Computed values

With DFT-r2SCAN, we obtain for La2GeNbN5 [Cmc21] a cell volume per atom of 13.9 A^3/atom.